Computed values

Within r2SCAN+rVV10, RhMn3Se8 in P-3m1 is found to have a calculated band gap of 0.00 eV.

Within r2SCAN+rVV10, Cu₂Cd₃Br₈ in C2/m, no. 12 is found to have a hole mass (along b) of 1.4 m_e, a hole mass (at 2° from c) of 3.9 m_e and a hole mass (at 2° from the normal to the bc plane) of 38 m_e.

Mn₃AlC in Pm3̄m, no. 221 was studied in r²SCAN, where its highest phonon frequency equals 719 cm-1, its mean phonon frequency equals 289 cm-1, its Debye temperature of the mean phonon frequency equals 555 K, its widest phonon gap equals 182 cm-1, its zero point energy equals 53.8 meV/atom and its isochoric specific heat at 298 K equals 0.508 J/(g K).

Within r²SCAN, Y6UO12 in R-3 is found to have a shear modulus of 63.0 GPa, a Young's modulus of 165 GPa, a Poisson ratio of 0.31, a density of 5.98 g/cm³, a hydrostatic bulk modulus of 147 GPa and a universal anisotropy index of 0.46.

Fe₂NiB in I4̄, no. 82 was studied in r²SCAN, where its energy of formation equals -0.16 eV/atom.

Y₃NiIn₅ in P6̄2m, no. 189 was studied in LDA, where its density of states within about 0.2 eV of the Fermi level equals 0.364 states/eV per atom.

AgGaSiO₄ in I4̄, no. 82 was studied in r2SCAN+SOC, where its valence spin splitting equals 61 meV and its conduction spin splitting equals 0.00 meV.

Pt₂RhSn in P4/mmm, no. 123 was studied in r²SCAN, where its nearest neighbours (Pt–Pt) equals 2.79 Å and its nearest neighbours (Rh–Sn) equals 2.79 Å.